DFT results

crystal & symmetry & method & result \\
\hline
ZrReS$_{2}$Te$_{2}$ & P3m1 & LDA & cell volume V 133.9 Å³; number of atoms in the cell 6; volume per atom 22.32 Å³ \\
MnFePtNi$_{5}$ & Immm & SevenNet-0 (machine-learned potential) & cell volume (16 atoms) 190.0 Å³ \\
Ni$_{8}$O$_{7}$ & P$\bar{3}$m1 & r²SCAN & unit cell volume (Z = 2) 276.9 Å³; volume per atom 9.230 Å³ \\
Ca4Au5In & P4/mmm & PET-MAD-S 1.6 (machine-learned potential) & volume of the conventional unit cell (10 atoms) 229.3 Å³; volume per atom 22.93 Å³ \\